| crystal | symmetry | case | functional | remark | result | experiment |
|---|---|---|---|---|---|---|
| MnFePd3 | C2/m | - | DFT (r2SCAN) | - | maximum integrated spin magnetization within an atomic sphere 4.07 Bohr magnetons | - |
| monolayer ZrS₂ supported on Pt₃Sn (111) | - | - | r2SCAN+rVV10 with HSE06 band edges | this method failed a lab check: a barrier's change between two contacts, against spectra | Schottky barrier Φn 0.475 eV; Schottky barrier Φp 1.51 eV | - |
| Ac₂O₂Zn | I4/mmm | - | r2SCAN, with independent particles | - | imaginary part of the film's refractive index at 365 nm 0.43; film refractive index at 365 nm 2.28 | - |
| Br₄Ga₂I₄Mn | C2/m | - | r2SCAN+U+rVV10 | - | total magnetic moment per atom 0.00 μB per atom | - |
| Ag2ZnAsS4 | I-42m | - | DFT (r2SCAN) | - | E_form -0.26 eV/atom | - |
| Cd₂IP | I4̄2d | - | DFT (r2SCAN) | - | lattice contribution to the thermal conductivity at 300 K, maximized over direction (Boltzmann equation, r2SCAN functional) 0.75 W m-1 K-1 | - |
| ilmenite NiTiO3 | R-3 | - | DFT (PBEsol) | - | E_form -2.14 eV/atom | formation enthalpy -1202.4 kJ/mol (298 K) |
| Hf₂Se₃TaTe₃ | P3m1 | (0001) plane strained biaxially by -4.5% | rVV10 | - | lowest Γ-point phonon frequency excluding acoustic modes (imaginary reported as negative) 18.03 1/cm | - |
| CaN₆Sr₃Tc₂ | P3̄m1 | - | r2SCAN shifted to the HSE06 gap | - | refractive index in the long-wavelength limit 2.36; high-frequency dielectric constant 5.58; n at 589 nm 2.54; long-wavelength birefringence 0.202; birefringence value (Δn) at λ = 589 nm 0.195; lowest photon energy with direct absorption coefficient α_dir ≥ 1 μm⁻¹ 2.42 eV | - |
| F₆GeSr | R3̄m | - | DFT (r2SCAN) | - | in-plane (ab) electron effective mass 0.61 m_e; electron effective mass along c 0.59 m_e | - |
| Ca2Ga1.286Al0.714O5 | Ima2 | random alloy | hybrid DFT (HSE06) | - | calculated bandgap energy 4.51 eV | - |
| HgTe | F-43m | +1% uniaxial strain along [111] | DFT (r2SCAN) | - | calculated bandgap energy 0.00 eV | unstrained HgTe (F-43m): band gap 0.0 eV (300 K) |
| CoInLa | C2/m | - | DFT (r2SCAN) | - | lanthanum 5d occupation number per atom 2.3; centre of gravity of the occupied La 5d states with respect to the Fermi energy -2.23 eV; lanthanum 4f occupation number per atom 0.3; centre of gravity of the occupied La 4f states with respect to the Fermi energy -1.38 eV; cobalt 3d occupation number per atom 7.9; centre of gravity of the occupied Co 3d states with respect to the Fermi energy -1.70 eV | - |
| Ca₂CoGe₄Ni₃ | P4̄m2 | - | r2SCAN + spin-orbit coupling | - | MAE/V -0.17 MJ/m³; MCA energy -0.17 meV per magnetic atom | - |
| Cd₂SSeTe₃Zn₃ | Cm | Cm chemical order, 67% hetero-pairs | PET-MAD-S 1.6 (machine-learned potential) | - | atomic volume 27.9 Å³/atom | - |
| K₂PtTe₂ | Immm | - | evGW0 | - | calculated bandgap energy 2.10 eV | - |
| Mg4RuIrSi2 | P-6m2 | - | DFT (r2SCAN) | - | avg. Bader vol. (Mg) 6.4 Å³; avg. Bader vol. (Ru) 34.7 Å³; avg. Bader vol. (Ir) 36.9 Å³; avg. Bader vol. (Si) 18.5 Å³ | - |
| Cd₃STe₂ | Imm2 | - | DFT (r2SCAN) | - | bulk modulus 46 GPa | - |
| Na2Ba4Sn7Sb2O24 | P-1 | - | DFT (r2SCAN) | - | atomic volume 15.4 Å³/atom | - |
| gamma-O₈P₂Zn₃ | P2₁/c | temperature: 300 K | DFT (r2SCAN) | - | median mean free path (MFP) of heat-conducting phonons 5.3 nm; κ-weighted median phonon speed 2.3 km/s; κ-weighted median phonon relaxation time 2.1 ps | - |
| TaPd | P4/mmm | - | hybrid DFT (HSE06) | - | atomic volume 16.0 Å³/atom | - |
| LaZnGeI | R-3m | - | HSE06+D3 | - | calculated minimum direct band gap 1.389 eV | - |
| Fe₂Ga | P6̄2m | - | DFT (r2SCAN) | - | resistivity–mean free path product along the worst axis 12.8 ×10⁻¹⁶ Ω m²; spin polarization P of the electric current 77 % | - |
| Ir₂RhTe₆ | C2/m | - | TASK | - | density of states within about 0.2 eV of the Fermi energy 0.213 states/eV per atom | - |